Calculated properties

When rhombohedral Ba3V2S8 (space group R-3m) (non-spin-polarized) is calculated with DFT (PBE), the calculated band gap is 1.23 eV.

We ran r²SCAN+rVV10 on orthorhombic RbLuHf2O6 (space group Ima2) and found that its volume is 13.1 Å³ per atom.